Compound, Space group, Theory, Result
monoclinic LuInRb₂S₄, "P2/m, monoclinic", SevenNet-l3i5 (machine-learned potential), volume of the unit cell 210.2 Å³; number of atoms in the cell 8; volume per atom 26.27 Å³
B1 AgBr, -, r2SCAN+D4, volume of the unit cell 190.4 Å³; number of formula units Z 4
monoclinic NbAlAs₂Cl₂, "P2/m, monoclinic", rev-vdW-DF2, unit cell volume (Z = 1) 126.9 Å³; volume per atom 21.15 Å³
monoclinic CdSnTeSe, "Cm, monoclinic", DFT-PBE, cell volume 469.0 Å³; number of atoms in the cell 16
trigonal NbTaN₂, "P31m, trigonal", DFT-r2SCAN, volume of the unit cell 137.0 Å³; number of atoms in the cell 12
PdCuCoSn, P3m1, PET-OMat-S (machine-learned potential), unit cell volume 66.95 Å³; number of formula units Z 1
MgSn7O8, Amm2, rev-vdW-DF2, unit cell volume (Z = 2) 568.2 Å³
orthorhombic RuSr₃O₅, "Pcca, orthorhombic", DFT-r2SCAN, unit cell volume 1054 Å³; number of formula units Z 8; volume per atom 14.64 Å³
orthorhombic Hf₅Gd₂B₁₀C₃, "Cmmm, orthorhombic", DFT-r2SCAN, cell volume V (Z = 2) 440.0 Å³; volume per atom 11.00 Å³
trigonal As₇Cl₃, "P3̄, trigonal", r2SCAN+rVV10, unit cell volume (20 atoms) 537.8 Å³
GaInF4, C2/c, DFT-PBEsol, cell volume 341.8 Å³; number of atoms in the cell 24
monoclinic Pd₂Rb₄As₃P, "Pm, monoclinic", DFT-r2SCAN, cell volume 304.7 Å³; number of formula units Z 1